Computed values

formula  symmetry  case  expt.  functional  remark  result
Co4NiPt3  Immm  -  -  r2SCAN meta-GGA  -  sizes of spin moments (with spin-orbit coupling, Co) 2.08 μB; sizes of spin moments (with spin-orbit coupling, Ni) 0.88 μB; sizes of spin moments (with spin-orbit coupling, Pt) 0.34 μB; net spin moment (with spin-orbit coupling) 9.59 μB per formula unit
aluminium fluoride (AlF3)  Cmcm, orthorhombic  Cl on the F site, 16h position, fractional coordinates 0.18, 0.11, 0.53  -  r2SCAN with HSE06 band edges  -  transition level above valence band (+2/+1) 1.26 eV; transition level below conduction band (+2/+1) 9.00 eV; transition level above valence band (+1/0) 2.36 eV; transition level below conduction band (+1/0) 7.90 eV
ZnMnO3  R-3  -  -  r2SCAN+U  -  highest phonon frequency 709 cm-1; mean phonon frequency 387 cm-1; Debye temperature of the mean phonon frequency 743 K; widest phonon gap 54 cm-1; zero point energy 72.0 meV/atom; isochoric specific heat at 298 K 0.546 J/(g K)
γ-CuI  F-43m  -  longitudinal speed of sound 2.797 km/s (zincblende, single crystal, 300 K, Hill average of single-crystal constants, ultrasonic pulse), Debye temperature 181 K (zincblende)  rev-vdW-DF2  -  longitudinal speed of sound 3.27 km/s; transverse speed of sound 1.56 km/s; Debye temperature 171 K
Li4Ca5Pt4  I4/m, tetragonal  -  -  r2SCAN meta-GGA  -  states at the Fermi level 0.40 per eV per atom
dinickel boride (Ni2B)  I4/mcm, tetragonal  -  formation enthalpy -63.8 kJ/mol (tetragonal, 298 K)  r2SCAN meta-GGA  -  energy of formation -0.29 eV/atom
AgHg2AlSe4  I-42m  electrons  -  HSE06 + SOC  -  Seebeck coefficient at 900 K (doping 1e+18 per cm³) -344 μV/K; Seebeck coefficient at 900 K (doping 1e+19 per cm³) -168 μV/K
Cu6SnWS8  F-43m  interstitial H  -  r2SCAN with HSE06 band edges  -  zero phonon line (hole capture at charge -1) 0.98 eV; relaxation energy (hole capture at charge -1) 0.13 eV; mean phonon energy (hole capture at charge -1) 13 meV; lower bound on the Huang Rhys factor (hole capture at charge -1) 10.1; classical barrier to nonradiative capture (hole capture at charge -1) 1.37 eV; emission peak if radiative (hole capture at charge -1) 0.85 eV
CoPtSe4  C2/m, monoclinic  -  -  r2SCAN+rVV10  -  bulk modulus 66 GPa
Tl2CuMnBr5  Cmc21, orthorhombic  -  -  r2SCAN+U+rVV10  -  electron density of states mass 1.3 m_e; effective density of conduction states at 300 K 3.8e+19 per cm³; distance to the next conduction band of its spin 0.57 eV; hole mass 3.7 m_e; hole density of states mass 5.3 m_e; effective density of valence states at 300 K 3e+20 per cm³
Sc4Zn3Sn  R-3m  -  -  r2SCAN meta-GGA  -  energy of formation -0.47 eV/atom
BaAg2AuIn  Imm2, orthorhombic  -  -  r2SCAN meta-GGA  -  reflectance (450 nm) 57 %; reflectance (550 nm) 63 %; reflectance (633 nm) 72 %; reflectance (650 nm) 73 %
C3Si5  Pmm2, orthorhombic  -  -  DFT (PBEsol)  -  volume 12.8 Å³/atom
V3Pd7  C2/m  no spin  -  DFT (PBEsol)  -  density of states within about 0.4 eV of the Fermi level 1.156 states/eV per atom; energy relative to the ferromagnetic start -1.55 meV per V atom
Ti3Ru4Zn  R-3m  (0001) surface, ending in half a plane of Zn over Ru  -  r2SCAN meta-GGA  -  work function 4.41 eV
LuScO3  R3c  -  -  DFT (PBEsol)  -  elastic constant C44 80.86 GPa; highest zone-centre vibration of the computed cell 632.2 cm⁻¹; Poisson's ratio (Hill average) 0.298; longitudinal speed of sound in a polycrystal 6.150 km/s; transverse speed of sound in a polycrystal 3.298 km/s; elastic Debye temperature 474.2 K
V2CSn MAX phase  P63/mmc, hexagonal  -  -  DFT (PBEsol)  -  bulk modulus 152 GPa
KSb2O4(PO4)  C2/c, monoclinic  -  -  r2SCAN meta-GGA  -  field gradient Vzz (K) 2.52 ×10²¹ V/m²; field gradient's asymmetry (K) 0.70; quadrupole coupling size (K) 3.68 MHz; highest NQR line (K) 1.98 MHz; field gradient Vzz (P) 1.13 ×10²¹ V/m²; field gradient's asymmetry (P) 0.95
cubic indium(III) oxide  -  F interstitial  -  HSE06 hybrid DFT  F_i can rearrange into a lower defect  net spin moment (charge 0) 1 μB; net spin moment (charge -1) 0 μB
KLiWBr6  P-31c  -  -  r2SCAN+U+rVV10  -  site moments (W) 1.41 μB
Re(0001)/ZnO(11−20)  -  -  -  r2SCAN+rVV10  the interface didn't stay intact; this method failed a lab check: a work of adhesion's change between two substrates  work of separation 1.95 J/m²; work of adhesion (at most twice the metal's surface energy) 1.95 J/m²; contact angle 113 degrees
VZnCd2Al3  C2/m, monoclinic  -  -  DFT (PBEsol)  -  volume 17.5 Å³/atom
BaCu2InSe4  I-42m, tetragonal  -  -  r2SCAN+rVV10  -  unscreened plasma energy of free electrons 2.05 eV; least unscreened plasma energy over polarisations 1.12 eV; lowest plasmon 0.90 eV; width of clear window above plasmon 0.00 eV; sunlight absorbed by an opaque piece 73 %; daylight through a 10 nm film 60 %
La4AsSe2S  P2/m, monoclinic  -  -  r2SCAN+rVV10  -  bulk modulus 77 GPa
Co2Ta9S6  P-62m  dilute Si solute  -  r2SCAN meta-GGA  it replaces Co  heat of solution at saturation 0.17 eV; change of volume 0.9 Å³ per solute atom
y-yttrium pyrosilicate  -  Se on the O site (site 5 of 5), substitution level 1/28  -  HSE06 hybrid DFT  -  substitution energy 4.82 eV
tetragonal TlInSe2  I4/mcm  -  -  r2SCAN meta-GGA  -  energy of formation -0.68 eV/atom
Sr2CoHfO6  P4/mmm, tetragonal  -  -  HSE06 hybrid DFT  -  sizes of the largest moments within atomic spheres (Co) 2.59 μB; sizes of the largest moments within atomic spheres (O) 0.11 μB
Sc6RhCu2  Immm, orthorhombic  -  -  r2SCAN meta-GGA  -  nearest neighbours (Cu–Cu) 2.25 Å; nearest neighbours (Sc–Cu) 2.63 Å; nearest neighbours (Sc–Rh) 2.70 Å
Ba2ScO3Br  P4/nmm, tetragonal  -  -  r2SCAN meta-GGA  -  bulk modulus 54 GPa
ZrSnTe(100) slab  P4/nmm, tetragonal  outermost layer a half layer of ZrSnTe, subsurface ZrSnTe  -  r2SCAN meta-GGA  -  tensile surface stress averaged over directions 1.2 N/m
ScZr2  Cmcm, orthorhombic  -  -  r2SCAN meta-GGA  -  London penetration depth without defects in r2SCAN, with any correction for spin-orbit coupling 76 nm; coherence length without defects in r2SCAN, with any correction for spin-orbit coupling 656 nm; product of λ and the phonons' mean square energy in r2SCAN, with any correction for spin-orbit coupling 137 meV²; logarithmic mean energy of the phonons that couple in r2SCAN, with any correction for spin-orbit coupling 16.3 meV